First-principles data

[r2SCAN] SnMnN2 (Pna21): volume per atom = 14.0 A^3/atom
[a learned potential, harmonic, on a structure that the potential relaxed and DFT didn't] MoTi6Ge (Amm2): frequency of the softest zone-centre optic mode with a machine-learning interatomic potential (negative when imaginary) = 72 1/cm, highest zone-centre mode wavenumber from an ML force field neglecting LO/TO splitting = 300 1/cm, lowest vibrational wavenumber among modes that double the unit cell (machine-learned force field, negative when imaginary) = -72 1/cm, imaginary soft-mode frequency from an ML potential (most negative value, 0 if none) = -72 1/cm, upper limit of the phonon spectrum predicted by an ML potential = 314 1/cm
[r²SCAN+U] MoTlF6 (Immm) (remark: the magnetic order is undecided): largest local moment = 0.53 Bohr magnetons, magnetization = 0.06 T, energy of the lowest non-ferromagnetic order relative to the ferromagnetic state = 0.0 meV per magnetic atom
[MACE-MPA-0+D3(BJ) (machine-learned potential)] In2AlGaO6 (P-6m2), 1 + 1 superlattice: bulk modulus K = 176 GPa
[r2SCAN] Fe2CuNaSe4 (P21): net magnetic moment μ = 0.00 μB/atom
[r2SCAN] Al2CuCo (Fm-3m): ρ_calc = 6.02 g cm⁻³, cohesive energy (E_coh) = 4.29 eV atom⁻¹, electronic density of states at the Fermi level N(EF) = 0.38 per eV per atom
[r²SCAN+U] sodium manganese trifluoride (R3c): ρ_calc = 3.44 g cm⁻³, signed distance to the hull of all other phases (positive above) = -4 meV/atom; vs experiment: NaMnF3 (Pnma): density 3.508 g/cm³ (X-ray density)
[PBE] Sn2Ni2TiZr (P-4m2): average electron effective mass = 0.66 mₑ